r2SCAN meta-GGA run on Ti2SbO2 (space group I4/mmm) finished: magnetic moment per formula unit = 0.00 μB
r2SCAN meta-GGA run on orthorhombic Cd3SeS2 (space group Immm, orthorhombic) finished: total magnetic moment = 0.00 μB per formula unit
r2SCAN meta-GGA run on rhombohedral K7Pb8 intermetallic (space group R-3m, rhombohedral) finished: magnetic moment = 0.00 μB per formula unit
r2SCAN meta-GGA run on tetragonal Mn3Ta2O8 (manganese tantalum oxide) (space group I4_1/a, tetragonal) finished: magnetic moment = 0.00 μB/formula unit
r2SCAN meta-GGA run on cubic Y2H3F (space group Pn-3m, cubic) finished: total spin moment = 0.00 μB per formula unit
r2SCAN meta-GGA run on TaV (space group P63/mmc) finished: M_tot = 0.00 μB per formula unit
GGA-PBEsol run on cubic Sr2ZrMnO6 (strontium zirconium manganese oxide) (space group Fm-3m, cubic) (remark: not the ground state) finished: total magnetic moment = 3.0 μB per formula unit
GGA-PBEsol run on hexagonal Sr2PdGa3 intermetallic (space group P-6m2, hexagonal) finished: magnetic moment per formula unit = 0.00 μB
r2SCAN+U run on Sr4Mn2O7 (space group Amm2) (remark: the magnetic order is undecided) finished: magnetic moment = 8.00 μB per formula unit
TPSS run on monoclinic TiRuO4 (titanium ruthenium oxide) (space group P2_1/c, monoclinic) (remark: other calculations of this phase find no net moment) finished: total magnetic moment = 1.87 μB/formula unit
r2SCAN meta-GGA run on KCo2As2 (space group I4/mmm) finished: net moment per formula unit = 0.00 μB
PBE+U run on monoclinic SrVF7 (strontium vanadium fluoride) (space group P2_1/m, monoclinic) finished: magnetic moment = 0.00 μB per formula unit